First-principles data

At the PET-OMat-S (machine-learned potential) level, HfNiSi2 in P4/nmm shows a volume of the conventional unit cell (Z = 2) of 119.4 Å³ and a volume per atom of 14.92 Å³.
At the DFT (PBEsol) level, orthorhombic Hf2WTiO8 in Cmm2 shows a volume of the conventional unit cell of 278.8 Å³ and a number of formula units Z of 2.
At the DFT (PBEsol) level, rhombohedral La6MoSe12 in R-3 shows a volume of the conventional unit cell (hexagonal axes) of 1623 Å³ and a number of atoms in the cell of 57.
At the SevenNet-0+D3(BJ) (machine-learned potential) level, Cs3F2Br in P-3m1 shows a volume of the conventional unit cell of 199.0 Å³, a number of atoms in the cell of 6 and a volume per atom of 33.17 Å³.
At the DFT (r2SCAN) level, rhombohedral Pb4HgSe3Te2 in R3m shows a volume of the conventional unit cell (hexagonal axes, 30 atoms) of 906.0 Å³.
According to DFT (r2SCAN), β-tungsten has a volume of the conventional unit cell (8 atoms) of 129.0 Å³.
According to DFT (LDA), rock-salt ZrN in Fm-3m has a volume of the conventional unit cell of 91.84 Å³ and a number of atoms in the cell of 8.
According to PET-OMAD-S+D3(BJ) (machine-learned potential), monoclinic digallium pentatelluride in C2/m has a volume of the conventional unit cell (Z = 2) of 392.8 Å³.
According to DFT (r2SCAN), monoclinic ScHf2TiN4 in P2/m has a volume of the conventional unit cell of 88.40 Å³ and a number of formula units Z of 1.
According to TM, HfNb2Mn in Immm has a volume of the conventional unit cell of 133.5 Å³ and a number of formula units Z of 2.
At the r2SCAN+SOC level, filled skutterudite LaOs4Sb12 shows a volume of the conventional unit cell (34 atoms) of 823.5 Å³.
According to PET-OMat-S+D3(BJ) (machine-learned potential), Bi2Sb4Se2Te7 in C2/m has a volume of the conventional unit cell (Z = 2) of 939.5 Å³.
At the rev-vdW-DF2 level, COTe in R3m (remark: doubtful: two programs disagree under rev-vdW-DF2) shows a volume of the conventional unit cell (hexagonal axes, 9 atoms) of 241.3 Å³.
According to DFT (r2SCAN), cubic Tm3Co4Ge13 in Pm-3n has a volume of the conventional unit cell of 652.0 Å³, a number of atoms in the cell of 40 and a volume per atom of 16.30 Å³.
According to PET-OMat-S+D3(BJ) (machine-learned potential), rhombohedral MgZn4SSe4 in R3m has a volume of the conventional unit cell (hexagonal axes) of 678.2 Å³ and a number of formula units Z of 3.
At the DFT (r2SCAN) level, trigonal ZnMnSe2 in P3m1 shows a volume of the conventional unit cell of 95.60 Å³ and a number of atoms in the cell of 4.
According to rev-vdW-DF2, monoclinic Hg3Zr2Ti3Br10 in Cm has a volume of the conventional unit cell of 1038 Å³ and a number of atoms in the cell of 36.
According to DFT (r2SCAN), trigonal lithium indium selenide in P-3m1 has a volume of the conventional unit cell of 87.00 Å³ and a number of atoms in the cell of 4.
According to DFT (PBEsol), Fr2AgAu5S4 in P-1 has a volume of the conventional unit cell of 355.1 Å³ and a number of formula units Z of 1.
According to DFT (r2SCAN), orthorhombic ScTaN2O in Fmm2 has a volume of the conventional unit cell (Z = 8) of 508.4 Å³.
According to DFT (PBE), monoclinic KYAu2Al2 in Cm has a volume of the conventional unit cell of 275.5 Å³ and a number of formula units Z of 2.
According to DFT (PBEsol), SbSeO in I4/mmm has a volume of the conventional unit cell (12 atoms) of 225.4 Å³.
At the r2SCAN+rVV10 level, tetragonal YCu2Si2 in I4/mmm shows a volume of the conventional unit cell of 154.5 Å³, a number of atoms in the cell of 10 and a volume per atom of 15.45 Å³.
According to PET-MAD-S 1.6 (machine-learned potential), tetragonal FrTl2Cl3 in I4/mmm has a volume of the conventional unit cell of 450.4 Å³, a number of formula units Z of 2 and a volume per atom of 37.53 Å³.